Q: What does DFT (r2SCAN) give for MnSbS2 (R-3m, no. 166)?
A: The volume of the unit cell (hexagonal axes, 12 atoms) is 257.2 Å³.

Q: What does DFT-PBEsol give for CsCl-type YIr?
A: The volume of the unit cell is 38.74 Å³ and the number of atoms in the cell is 2.

Q: What does DFT (r2SCAN) give for Tl2Cu2SnS4 (Ibam, no. 72)?
A: The volume of the unit cell is 824.8 Å³ and the number of formula units Z is 4.

Q: What does PET-MAD-S 1.6 (machine-learned potential) give for Y2ScInN (P4/mmm)?
A: The volume of the unit cell (Z = 1) is 104.9 Å³ and the volume per atom is 20.99 Å³.

Task: estimate the DFT-PBEsol result for InAlWO6 (P-31c, no. 163).
Answer: volume of the unit cell 197.9 Å³ and number of atoms in the cell 18

Q: What does PET-MAD-S 1.6+D3(BJ) (machine-learned potential) give for In3GaAl2P6 (P3m1, no. 156)?
A: The volume of the unit cell (Z = 1) is 272.4 Å³.

Q: What does DFT-PBEsol give for Ca3SbBr3 (Pm-3m, no. 221)?
A: The volume of the unit cell (Z = 1) is 219.8 Å³.

Q: What does DFT (r2SCAN) give for YFe3RhAs12 (P2/c, no. 13)?
A: The volume of the unit cell is 578.0 Å³, the number of formula units Z is 2 and the volume per atom is 17.00 Å³.